GdOs2B2 [Fddd]
functional: GGA-PBEsol
plasma energy (carriers by spin, majority): 1.9 eV
states at Fermi level (carriers by spin, majority): 0.17 per eV per atom
electron phonon coupling lambda (carriers by spin, majority): 0.66
transport electron phonon coupling (carriers by spin, majority): 0.64
plasma energy (carriers by spin, minority): 2.1 eV
states at Fermi level (carriers by spin, minority): 0.13 per eV per atom